PBEsol gives monoclinic Au₂Ga₂S₃Se (No. 5) a volume of the conventional unit cell of 340.6 Å³, a number of formula units Z of 2 and a volume per atom of 21.29 Å³.
r2SCAN gives LiCu2TaS4 (P-42m) a volume of the conventional unit cell (Z = 1) of 182.6 Å³.
PBEsol predicts that tetragonal Co₇PtPd₆ intermetallic (No. 123) has a volume of the conventional unit cell of 178.7 Å³, a number of atoms in the cell of 14 and a volume per atom of 12.76 Å³.
r2SCAN gives rhombohedral BaSnRuO₅ (barium tin ruthenium oxide) (No. 166) a volume of the conventional unit cell (hexagonal axes, 192 atoms) of 2452 Å³ and a volume per atom of 12.77 Å³.
PBE gives trigonal TiMoC (titanium molybdenum carbide) (No. 156) a volume of the conventional unit cell of 37.92 Å³, a number of formula units Z of 1 and a volume per atom of 12.64 Å³.
MACE-MPA-0+D3(BJ) (machine-learned potential) gives rhombohedral Sb2Se3 (R-3m) a volume of the conventional unit cell (hexagonal axes) of 391.7 Å³, a number of atoms in the cell of 15 and a volume per atom of 26.12 Å³.
r2SCAN+rVV10 gives HfNi2Ru4Zn (Amm2) a volume of the conventional unit cell (16 atoms) of 216.3 Å³.
r2SCAN+rVV10 gives orthorhombic Ge₂Bi₅ (No. 74) a volume of the conventional unit cell (140 atoms) of 4574 Å³ and a volume per atom of 32.67 Å³.